{"formula": "tetragonal Rb₄Li₄TeSe₃", "sg": "I4mm, #107", "xc": "r²SCAN", "unit cell volume (24 atoms) [Å³]": 675.4}